Zn2Be8Se7S3 (P2, #3) | r2SCAN+rVV10 | volume of the conventional unit cell 343.0 Å³ | number of atoms in the cell 20 | volume per atom 17.15 Å³
LiCa2NiN2 (Pmmm, #47) | DFT-r2SCAN | volume of the conventional unit cell (Z = 3) 266.6 Å³ | volume per atom 14.81 Å³
SnSi2 (I-4m2, #119) | DFT-PBEsol | volume of the unit cell (Z = 4) 293.1 Å³
L12 Ni3Ge | rev-vdW-DF2 | unit-cell volume (Z = 1) 45.75 Å³
silver arsenate (P-43n, #218) | MACE-MPA-0 (machine-learned potential) | unit cell volume 244.8 Å³ | number of atoms in the cell 16 | volume per atom 15.30 Å³
Ba3SnBr2 (Immm, #71) | DFT-PBEsol | unit cell volume 466.7 Å³ | number of atoms in the cell 12
ZnBeSe2 (I-42d, #122) | r2SCAN+rVV10 | conventional cell volume 312.8 Å³ | number of formula units Z 4
SrFeF4 (C2/c) | r2SCAN+U | unit cell volume (Z = 4) 345.4 Å³
Y2HfC3 (I4/mmm, #139) | HISS | volume of the conventional unit cell (12 atoms) 178.1 Å³
MnNiGa (P63/mmc, #194) | DFT (LDA) | unit cell volume 69.55 Å³ | number of formula units Z 2
PbCu16Hg8Si7Te32 (P-42m, #111) | HSEsol | cell volume (64 atoms) 1776 Å³
RbMnF4 (C2/m) | r2SCAN+U | volume of the unit cell 379.9 Å³ | number of formula units Z 4
Ir6GeSi2 (P-62m, #189) | DFT-PBE | volume of the conventional unit cell (9 atoms) 131.0 Å³
Cu5In (P-6m2, #187) | optB86b-vdW | unit cell volume (Z = 1) 82.74 Å³
Ag2BrI (R3m, #160) | DFT-PBE | cell volume (hexagonal axes) 407.4 Å³ | number of atoms in the cell 12
Ti2Mo5S13 (R3, #146) | DFT (LDA) | volume of the conventional unit cell (hexagonal axes, 120 atoms) 1990 Å³